First-principles data

Q: What does r²SCAN+rVV10 give for C10H18O4Sn2 (P-1, No. 2)?
A: The 45 component of the elastic stiffness tensor in Voigt notation is 6.8 GPa, the 46 component of the elastic stiffness tensor in Voigt notation is 2.1 GPa and the 56 component of the elastic stiffness tensor in Voigt notation is 4.6 GPa.

Q: What does r2SCAN meta-GGA give for a (100)-oriented Ga2Au2Sr surface (P4/nmm, No. 129) (terminated by Ga2Au2Sr over Ga2Au2Sr)?
A: The work function is 3.82 eV.

Q: What does r2SCAN meta-GGA give for rhombohedral B4C (at T = 600 K)?
A: The median mean free path of heat-carrying phonons is 75 nm, the median speed of heat-carrying phonons is 7.9 km s⁻¹ and the median phonon lifetime (heat-carrying modes) is 8.4 ps.

Task: estimate the SevenNet-l3i5 (machine-learned potential) result for TlGe2Sb (I-42d).
Answer: formation energy 0.26 eV/atom

Q: What does r²SCAN+rVV10 shifted to the HSE06 gap give for NpH2Cl8 (C2/m, No. 12)?
A: The calculated onset–gap separation (E_onset − E_gap) is 0.15 eV, the direct optical absorption onset E_onset at 10 μm⁻¹ is 2.71 eV, the direct-transition absorption coefficient α(589 nm) is 0.00 per μm and the photovoltaic efficiency limit of a 0.5 μm film from direct optical transitions is 11.7 %.

Task: estimate the r²SCAN shifted to the HSE06 gap + spin-orbit coupling result for AgKTeBr6 (P312, No. 149).
Answer: calculated onset–gap separation (E_onset − E_gap) 0.05 eV, direct optical absorption onset E_onset at 10 μm⁻¹ 3.19 eV, direct-transition absorption coefficient α(589 nm) 0.00 per μm and photovoltaic efficiency limit of a 0.5 μm film from direct optical transitions 9.7 %

Q: What does r2SCAN meta-GGA give for TiZnGaAl (Pmmm)?
A: The mean Ti Bader volume is 11.3 Å3, the mean Zn Bader volume is 16.2 Å3, the mean Ga Bader volume is 18.7 Å3 and the mean Al Bader volume is 13.2 Å3.

Q: What does r²SCAN+rVV10 give for BiRbCs (R3m, No. 160)?
A: The Cs 5p PDOS per atom integrated over occupied states is 6.0, the Cs 5p-band center vs. VBM (occupied states) is -9.83 eV, the Rb 4p PDOS per atom integrated over occupied states is 6.0, the Rb 4p-band center vs. VBM (occupied states) is -12.63 eV, the Bi 6s PDOS per atom integrated over occupied states is 1.8 and the Bi 6s-band center vs. VBM (occupied states) is -9.63 eV.

Q: What does r²SCAN+rVV10 with HSE06 band edges give for a tetragonal BaNb7O9(001) contact on TiO2(100) [P4_2/mnm] (remark: this method failed a lab check: a barrier's change between two metals on one substrate)?
A: The ΦBn is 0.462 eV and the ΦBp is 2.91 eV.

Q: What does DFT-LDA give for a neutral missing F atom (site 3 of 3) in HgAgF6 (P-1, No. 2) (32 atoms per supercell, pure elements as reference) (remark: doubtful: it includes the strain energy of another functional's geometry)?
A: The E_f is 1.22 eV.

Task: estimate the WC result for Co5Ta (Cmmm, No. 65) (lattice fixed to that of TaRh5).
Answer: calculated E_gap 0.00 eV

Q: What does r2SCAN meta-GGA give for InCsI2 (R-3m, No. 166)?
A: The formation energy is -1.24 eV/atom.

Q: What does HSEsol give for PtFe (Pmma, No. 51)?
A: The calculated E_gap is 0.00 eV.
When PtFe (P4/mmm) is measured, the band gap is 0 eV (metallic, no gap).

Task: estimate the r2SCAN meta-GGA result for La4Zr3O12 (P-1).
Answer: ΔE_hull 67 meV per atom, cohesive energy of the solid 7.24 eV/atom and calculated density 6.03 g/cm3

Q: What does r²SCAN+U give for TlFeO4C (P-1, No. 2)?
A: The formation energy is -1.46 eV/atom.

Q: What does r²SCAN+rVV10 give for TlReBr6 (C2/c)?
A: The density of states at the Fermi level with spin-orbit coupling is 0.42 per eV per atom.